Computed values

r2SCAN+rVV10 run on a-Si0.9Zr0.1O1.455N0.364 (remark: a learned potential made the glass; this method failed its lab check; its conductivities tend to be low) finished: thermal conductivity (Allen-Feldman, 600 K) = 1.08 W/mK
r2SCAN+rVV10 run on amorphous 41.4HfO2–18.3Al2O3–30.8SiO2–9.5ZrO2 (mol%) (remark: a learned potential made the glass; this method failed its lab check; its conductivities tend to be low) finished: thermal conductivity (Allen-Feldman, 600 K) = 0.929 W/mK
r2SCAN+rVV10 run on a-Ge17In12Te71 (remark: a learned potential made the glass; this method failed its lab check; its conductivities tend to be low) finished: thermal conductivity (Allen-Feldman, 100 K) = 0.125 W/mK, thermal conductivity (Allen-Feldman, 150 K) = 0.129 W/mK, thermal conductivity (Allen-Feldman, 200 K) = 0.131 W/mK, thermal conductivity (Allen-Feldman, 250 K) = 0.132 W/mK, thermal conductivity (Allen-Feldman, 400 K) = 0.133 W/mK, thermal conductivity (Allen-Feldman, 500 K) = 0.133 W/mK
r2SCAN+rVV10 run on amorphous 68.1In2O3–31.9MgO (mol%) (remark: a learned potential made the glass; this method failed its lab check; its conductivities tend to be low) finished: thermal conductivity (Allen-Feldman, 600 K) = 0.908 W/mK
r2SCAN+rVV10 run on amorphous 61.1HfO2–21.5Y2O3–17.4Al2O3 (mol%) (remark: a learned potential made the glass; this method failed its lab check; its conductivities tend to be low) finished: thermal conductivity (Allen-Feldman, 100 K) = 0.403 W/mK, thermal conductivity (Allen-Feldman, 150 K) = 0.566 W/mK, thermal conductivity (Allen-Feldman, 200 K) = 0.689 W/mK, thermal conductivity (Allen-Feldman, 250 K) = 0.778 W/mK, thermal conductivity (Allen-Feldman, 400 K) = 0.922 W/mK, thermal conductivity (Allen-Feldman, 500 K) = 0.967 W/mK
r2SCAN+rVV10 run on amorphous 71.8TiO2–16Ta2O5–12.2Bi2O3 (mol%) (remark: a learned potential made the glass; this method failed its lab check; its conductivities tend to be low) finished: thermal conductivity (Allen-Feldman, 600 K) = 0.970 W/mK
r2SCAN+rVV10 run on amorphous 61HfO2–39TiO2 (mol%) (remark: a learned potential made the glass; this method failed its lab check; its conductivities tend to be low) finished: thermal conductivity (Allen-Feldman, 100 K) = 0.397 W/mK, thermal conductivity (Allen-Feldman, 150 K) = 0.575 W/mK, thermal conductivity (Allen-Feldman, 200 K) = 0.713 W/mK, thermal conductivity (Allen-Feldman, 250 K) = 0.815 W/mK, thermal conductivity (Allen-Feldman, 400 K) = 0.984 W/mK, thermal conductivity (Allen-Feldman, 500 K) = 1.04 W/mK
r2SCAN+rVV10 run on a-Si0.55Al0.45O0.925N0.567 (remark: a learned potential made the glass; this method failed its lab check; its conductivities tend to be low) finished: thermal conductivity (Allen-Feldman, 100 K) = 0.499 W/mK, thermal conductivity (Allen-Feldman, 150 K) = 0.779 W/mK, thermal conductivity (Allen-Feldman, 200 K) = 0.990 W/mK, thermal conductivity (Allen-Feldman, 250 K) = 1.15 W/mK, thermal conductivity (Allen-Feldman, 400 K) = 1.42 W/mK, thermal conductivity (Allen-Feldman, 500 K) = 1.51 W/mK